Li2MoO4 (space group R-3) by HSE06+D3 -> T$_{Debye}$ 345 K